{"compound": "Mn3CoP4", "space_group": "Pm", "method": "GGA-PBEsol", "remark": "other calculations of this phase find no net moment", "net magnetic moment per f.u. [Bohr magnetons]": 0.68}
{"compound": "Bi2HfO2(O2)Se", "space_group": "Pc", "method": "r2SCAN+rVV10", "total magnetic moment [μB per formula unit]": 0.00}
{"compound": "Na12Li4In4GeTe12", "space_group": "I23", "method": "HSE", "total magnetic moment [μB per formula unit]": 0.00}
{"compound": "CsNa5Bi2", "space_group": "P3m1", "method": "r2SCAN+rVV10", "total magnetic moment [μB/formula unit]": 0.00}
{"compound": "Re3B4", "space_group": "P6_3/mmc", "method": "GGA-PBEsol", "net magnetic moment [μB/formula unit]": 0.00}
{"compound": "Ca2NiO3Br", "space_group": "P4/nmm", "method": "HISS", "total spin moment [μB per formula unit]": 1.00}
{"compound": "Zr2Al3", "space_group": "Fdd2", "method": "r2SCAN+rVV10", "total magnetic moment [μB per formula unit]": 0.00}
{"compound": "MoReS3Te", "space_group": "P3m1", "method": "DFT-LDA", "net moment [μB/formula unit]": 0.00}
{"compound": "Bi2PdO4", "space_group": "P4mm", "method": "r2SCAN+rVV10", "total magnetic moment [μB/formula unit]": 0.00}
{"compound": "In2Pb4Sn", "space_group": "R-3m", "method": "DFT-LDA", "net magnetic moment [μB per formula unit]": 0.00}
{"compound": "Ba2Sc2O5", "space_group": "Ima2", "method": "r²SCAN", "total spin moment per formula unit [μB]": 0.00}
{"compound": "KAmHfZrO6", "space_group": "Cm", "method": "r²SCAN", "total spin moment per formula unit [μB]": 6.0}
{"compound": "Mg2VO3", "space_group": "Immm", "method": "LAK", "magnetic moment per formula unit [μB]": 0.00}
{"compound": "CdSiN2", "space_group": "I-42d", "method": "r²SCAN", "magnetic moment [μB/formula unit]": 0.00}
{"compound": "Sc2Co2SnSi", "space_group": "Fmm2", "method": "GGA-PBEsol", "total magnetic moment [μB/formula unit]": 0.00}
{"compound": "La2Ni17", "space_group": "R-3m", "method": "GGA-PBEsol", "magnetic moment [μB/formula unit]": 6.64}